When electrons in orthorhombic CaMgSn (Pnma) is calculated with r²SCAN + spin-orbit coupling (remark: The undoped crystal's own electrons and holes change the coefficient by 10 μV/K or more up to 10²⁰ per cm³ at 300 K, up to 10²⁰ at 600 K and up to 10²⁰ at 900 K, and the second set's often at heavier doping and lower temperature too. Those values hang on the overlap, and on giving electrons and holes the same relaxation time. r2SCAN can close a real gap. HSE06 gives these bands no gap), the highest power factor over relaxation time (300 K) is 13 ×10¹⁰ W/(m K² s), the highest power factor over relaxation time (600 K) is 36 ×10¹⁰ W/(m K² s) and the highest power factor over relaxation time (900 K) is 58 ×10¹⁰ W/(m K² s).
When monoclinic Ca2Ag3RuO6 (C2/m) (T/K = 600) is calculated with r2SCAN, the lattice thermal conductivity is 3.0 W/(m K), the isotopically pure lattice thermal conductivity is 3.0 W/(m K), the lattice thermal conductivity in 100 nm grains is 2.5 W/(m K), the lattice thermal diffusivity is 1.1 mm²/s, the isochoric heat capacity is 2.62 MJ/(m³ K) and the heat capacity weighted anharmonic linewidth percent of frequency is 6.1.
When orthorhombic Ni5AlAs2 (Immm) is calculated with r2SCAN, the states at the Fermi level is 0.69 per eV per atom.
When Sb15IF48 (Cm) (no spin) is calculated with optB86b-vdW, the formation energy is -2.33 eV/atom.
We ran r2SCAN on orthorhombic Nb4SiC2 (Cmcm) and found that its net magnetic moment is 0.00 μB/atom.
When tetragonal AgCuSn(100) surface (I4/mmm) (8.2 Å thick film) is calculated with PET-OMAD-S (machine-learned potential), the surface energy is 0.89 J/m2.
When orthorhombic AlGaS2Se (Cmc2_1) (biaxial ε_∥ = -1.6%, (010) plane) is calculated with rev-vdW-DF2 (remark: doubtful), the mean electron effective mass is 0.40 m_e.
We ran r2SCAN on Ta2GaC MAX phase (biaxial ε_∥ = -1.2%, (0001) plane) and found that its strain normal to the (0001) plane is 1.183 %.